{"formula": "body-centered cubic Nb(110)/monoclinic V2O5(001)", "xc": "r2SCAN+rVV10 with HSE06 band edges", "remark": "this method failed a lab check: a barrier's change between two metals on one substrate", "Schottky barrier Φn [eV]": 0.233, "Schottky barrier Φp [eV]": 2.60}
{"formula": "face-centered cubic Au(111)/orthorhombic YAlO3(110), coincidence cell 3", "xc": "r2SCAN+rVV10 with HSE06 band edges", "remark": "this method failed a lab check: a barrier's change between two metals on one substrate", "Schottky barrier Φn [eV]": 4.02, "Schottky barrier Φp [eV]": 3.34}
{"formula": "interface between amorphous Si0.9Al0.1O0.43N1.01 and GaN", "xc": "r2SCAN with hybrid band edges", "remark": "a learned potential made the glass; this method failed a lab check: barrier for electrons", "conduction-edge offset (Si0.9Al0.1O0.43N1.01 relative to GaN) [eV]": 2.451}
{"formula": "cubic LaCd(110)/orthorhombic ScAlN2(110) [wurtzite (10-10)]", "xc": "r2SCAN+rVV10 with HSE06 band edges", "remark": "this method failed a lab check: a barrier's change between two metals on one substrate", "Schottky barrier Φn [eV]": 1.42, "Schottky barrier Φp [eV]": 2.79}
{"formula": "ML α-In2Se3 (tetrahedral In down) in contact with Zn(10-10)", "xc": "r2SCAN+rVV10 with HSE06 band edges", "remark": "this method failed a lab check: a barrier's change between two contacts, against spectra", "Schottky barrier Φn [eV]": 0.226, "Schottky barrier Φp [eV]": 1.31}
{"formula": "interface between TaC and 6H-SiC(0001)", "xc": "r2SCAN with HSE06 band edges", "remark": "this method failed its lab check", "Schottky barrier Φn [eV]": 0.03, "Schottky barrier Φp [eV]": 2.88}
{"formula": "CuPd(110) on Ta2O5(100) (B-type pentoxide structure)", "xc": "r2SCAN+rVV10 with HSE06 band edges", "Schottky barrier Φn [eV]": 0.90}
{"formula": "P63/mmc Zr(0001) on Fm-3m BaF2(111)", "xc": "r2SCAN+rVV10 with HSE06 band edges", "remark": "this method failed a lab check: a barrier's change between two metals on one substrate", "Schottky barrier Φn [eV]": 1.55, "Schottky barrier Φp [eV]": 7.29}